formula & method & remark & result \\
\hline
Y5Si3(10-10) on Ba2HfS4(110) & r2SCAN+rVV10 & this method failed a lab check: work of separation & work per unit area to separate the interface into two free surfaces 1.46 J m-2 \\
SrBi2O4(100) on Cu2GeS3(010) & r2SCAN+rVV10 & - & work per unit area to separate the interface into two free surfaces 0.53 J m-2; shortest distance across the interface 1.78 Å; interface dipole barrier -1.72 eV \\